Calculated properties

At the PBEsol level, the (110) surface of V<sub>3</sub>W<sub>5</sub> (P4/mmm) (4.4 Å film) shows a surface energy γ of 3.38 J m-2. At the r2SCAN level, Ba<sub>3</sub>ScTi<sub>2</sub>O<sub>9</sub> (P-3m1) shows a volume scaling exponent of the magnetic moment of 0.07 and a modulus of hydrostatic compression of 150 GPa.